DFT results

| compound | symmetry | theory | result |
|---|---|---|---|
| Pd4InGa3 | R3 | DFT (r2SCAN) | cell volume V (hexagonal axes) 374.9 Å³; number of formula units Z 3 |
| KNaTeS2 | Cmc21, no. 36 | r²SCAN+rVV10 | unit-cell volume 526.8 Å³; number of atoms in the cell 20; volume per atom 26.34 Å³ |
| Sn7C | Pmm2, no. 25 | DFT (PBEsol) | cell volume 232.5 Å³; number of formula units Z 1 |
| Sc2SeSTe | Cm, no. 8 | r²SCAN+rVV10 | cell volume V (20 atoms) 495.4 Å³ |
| InAl4N4As | R3m, no. 160 | DFT (PBEsol) | unit cell volume (hexagonal axes) 400.6 Å³; number of formula units Z 3 |
| Sr4La2AlInO2 | I4/mmm, no. 139 | MACE-MPA-0 (machine-learned potential) | conventional cell volume 535.3 Å³; number of formula units Z 2 |
| BaAl2S4 | I422, no. 97 | PET-MAD-S 1.6 (machine-learned potential) | cell volume V 361.1 Å³; number of formula units Z 2 |
| CaTa2O4 | Pbcm, no. 57 | DFT (r2SCAN) | conventional cell volume (28 atoms) 350.3 Å³ |
| TaVPt8 | Cmmm | PET-OMAD-S (machine-learned potential) | unit-cell volume (20 atoms) 299.6 Å³ |
| Ni3AgIn4 | Im-3m, no. 229 | DFT (r2SCAN) | conventional cell volume (16 atoms) 260.9 Å³ |
| cubic SrSi2 | - | DFT (PBE) | cell volume 280.6 Å³; number of formula units Z 4 |
| Sr2PtCoSi2 | P-4m2 | DFT-LDA | volume of the conventional unit cell 129.7 Å³; number of atoms in the cell 6 |
| Ti2MoPd | P4/mmm, no. 123 | optB88-vdW | unit-cell volume (Z = 1) 63.20 Å³ |
| HgZn4STe4 | R3m, no. 160 | Stillinger-Weber (force field) | unit cell volume (hexagonal axes) 820.3 Å³; number of formula units Z 3 |
| NaLi3SiO4 | I4/m, no. 87 | DFT (r2SCAN) | volume of the unit cell 717.8 Å³; number of formula units Z 8 |
| Ti4W5 | P-3m1, no. 164 | r²SCAN+SOC | unit cell volume 144.0 Å³; number of formula units Z 1; volume per atom 16.00 Å³ |
| Rb2PdF6 | P-3m1, no. 164 | DFT (r2SCAN) | cell volume V (9 atoms) 144.7 Å³; volume per atom 16.08 Å³ |
| Ca4MgN | Cmcm, no. 63 | optB86b-vdW | cell volume (24 atoms) 664.6 Å³ |
| AgW | Pm-3m, no. 221 | EAM (force field) | cell volume V (2 atoms) 32.97 Å³ |
| Mn5Fe2 | C2/c, no. 15 | MEAM (force field) | conventional cell volume (28 atoms) 342.4 Å³; volume per atom 12.23 Å³ |
| Hf3Al2 | P42/mnm, no. 136 | DFT (r2SCAN) | unit cell volume 391.5 Å³; number of formula units Z 4 |
| La2FeAlO6 | P4/mmm, no. 123 | DFT (PBE) | volume of the unit cell 112.7 Å³; number of formula units Z 1 |
| B6AsP3Sb2 | P1, no. 1 | DFT (PBEsol) | cell volume 164.6 Å³; number of atoms in the cell 12; volume per atom 13.72 Å³ |
| Hf2GeTiO8 | P-4m2, no. 115 | MACE-MPA-0 (machine-learned potential) | volume of the conventional unit cell (12 atoms) 129.3 Å³ |
| CdZn4S3Te2 | R3m, no. 160 | DFT (PBE) | unit cell volume (hexagonal axes) 749.5 Å³; number of atoms in the cell 30 |
| LiNO3 | R3m, no. 160 | rVV10 | conventional cell volume (hexagonal axes) 163.5 Å³; number of formula units Z 3; volume per atom 10.90 Å³ |
| Cs2RbLuF6 | Fm-3m | DFT (r2SCAN) | volume of the unit cell (40 atoms) 878.0 Å³ |
| Nb4Si | P21/m, no. 11 | DFT (PBEsol) | conventional cell volume (40 atoms) 672.4 Å³ |
| Mg16Cr7AsN24 | Pm, no. 6 | DFT (r2SCAN) | volume of the conventional unit cell (Z = 1) 565.4 Å³; volume per atom 11.78 Å³ |
| GdCoIrSi2 | I-4m2, no. 119 | DFT (r2SCAN) | unit cell volume 156.8 Å³; number of atoms in the cell 10 |
| Ti15Ga5Sn4 | Cmcm, no. 63 | DFT (r2SCAN) | volume of the unit cell (96 atoms) 1694 Å³; volume per atom 17.65 Å³ |
| SnHg3Mg4S6Te2 | I4mm | PET-OMat-S (machine-learned potential) | unit cell volume (32 atoms) 770.1 Å³ |